PET-OMAD-S (machine-learned potential) predicts that cesium sodium selenide (CsNaSe) (F-43m, No. 216) has a volume of the unit cell (Z = 4) of 464.9 Å³. PBEsol gives the Ag-Cu-Ni-Sn compound Ag3CuNi2Sn2 (Pm, No. 6) a volume of the unit cell (Z = 1) of 123.3 Å³. r²SCAN+rVV10 predicts that RbYSeS (P6_3mc, No. 186) has a volume of the unit cell of 227.8 Å³ and a number of formula units Z of 2. PBE gives Rb5MnGe8 (R-3m) a volume of the unit cell (hexagonal axes, 42 atoms) of 1412 Å³. HSE06 predicts that magnesium bismuth nitride (Mg2BiN) (Pnma, No. 62) has a volume of the unit cell (16 atoms) of 323.5 Å³ and a volume per atom of 20.22 Å³. BEEF-vdW predicts that cadmium lead telluride (CdPbTe2) (R3m, No. 160) has a volume of the unit cell (hexagonal axes) of 1032 Å³, a number of atoms in the cell of 24 and a volume per atom of 42.98 Å³. PBEsol predicts that the Sc-Ti-Au compound ScTiAu2 (P4/mmm, No. 123) has a volume of the unit cell (4 atoms) of 71.16 Å³. r²SCAN+rVV10 predicts that cesium sulfide (CsS2) (Cm, No. 8) has a volume of the unit cell (Z = 8) of 794.6 Å³. SCAN+rVV10 gives ScTa2Ga4 (I4/mmm) a volume of the unit cell of 234.0 Å³, a number of atoms in the cell of 14 and a volume per atom of 16.71 Å³. HSE06+D3 gives Bi2Si3Se9 (P63/m) a volume of the unit cell of 861.9 Å³ and a number of formula units Z of 2. SOGGA11 gives barium neodymium ruthenium oxide (Ba2NdRuO6) (Fm-3m, No. 225) (remark: doubtful) a volume of the unit cell of 588.9 Å³, a number of atoms in the cell of 40 and a volume per atom of 14.72 Å³. r²SCAN predicts that hafnium zirconium oxide (Hf3ZrO8) (P-42m, No. 111) has a volume of the unit cell of 133.8 Å³ and a number of formula units Z of 1.